rVV10 run on Sc5Sn3 (P63/mcm) finished: volume of the unit cell = 378.9 Å³, number of atoms in the cell = 16
PBE+D3(BJ) run on In4SbBi3 (P4mm) finished: volume of the unit cell (8 atoms) = 234.9 Å³
PET-OMat-S (machine-learned potential) run on DyLuZn17 (R3m) finished: volume of the unit cell (hexagonal axes, Z = 3) = 910.5 Å³, volume per atom = 15.97 Å³
DFT-PBE run on Pt3PdSi4 (Pm) finished: volume of the unit cell (Z = 1) = 123.3 Å³, volume per atom = 15.42 Å³
DFT-r2SCAN run on Ga3AsS3 (Pmn21) finished: volume of the unit cell (Z = 2) = 314.0 Å³
DFT-r2SCAN run on Sc2O2Se (P-3m1) finished: volume of the unit cell = 71.59 Å³, number of formula units Z = 1
DFT-PBEsol run on Ga2Cu (Fm-3m) finished: volume of the unit cell (12 atoms) = 189.5 Å³
PET-OMat-S (machine-learned potential) run on rock salt yttrium monosulfide (Fm-3m) finished: volume of the unit cell = 168.8 Å³, number of formula units Z = 4
rMS-RPBEl run on Y2P (P4/nmm) finished: volume of the unit cell = 142.2 Å³, number of formula units Z = 2
r2SCAN+rVV10 run on Sc2Hf2BiSb (I4mm) finished: volume of the unit cell = 275.8 Å³, number of formula units Z = 2
TM run on Sr3ZnMg3Si2 (P-62m) finished: volume of the unit cell = 227.5 Å³, number of atoms in the cell = 9, volume per atom = 25.28 Å³
DFT-r2SCAN run on Hf3Ga2 (Cmmm) finished: volume of the unit cell (10 atoms) = 193.3 Å³, volume per atom = 19.33 Å³